Within r2SCAN, HgAcIO6 [P312, No. 149] (remark: has imaginary modes) is found to have a largest imaginary phonon frequency of -31 cm⁻¹, a maximum phonon frequency of 711 cm⁻¹ and a highest longitudinal-optic mode frequency at the Brillouin zone centre of 711 cm⁻¹.